Computed values

According to r2SCAN, rhenium mononitride in the tungsten carbide structure has a unit cell volume of 19.90 Å³, a number of formula units Z of 1 and a volume per atom of 9.950 Å³.
According to HSE06, CFeGaSc2 (space group #123) has a unit cell volume (Z = 1) of 73.70 Å³.
At the PBEsol level, MgZnCl4 (space group I-4) (remark: doubtful) shows a unit cell volume of 334.0 Å³, a number of formula units Z of 2 and a volume per atom of 27.84 Å³.
According to PET-OMat-S (machine-learned potential), cerium disilicide (CeSi2) (space group #141) has a unit cell volume of 236.7 Å³, a number of atoms in the cell of 12 and a volume per atom of 19.72 Å³.
At the SevenNet-0 (machine-learned potential) level, Co2Fe (space group #187) shows a unit cell volume of 66.54 Å³ and a number of atoms in the cell of 6.
According to optB86b-vdW, BF5Hg3 (space group #5) has a unit cell volume (Z = 2) of 385.2 Å³.
At the vdW-DF3-opt2 level, Rb2SrCdAs2 (space group P-4m2) shows a unit cell volume of 196.6 Å³, a number of atoms in the cell of 6 and a volume per atom of 32.76 Å³.
According to PBEsol, RbKAuBi (space group P21/m) has a unit cell volume (Z = 2) of 288.9 Å³.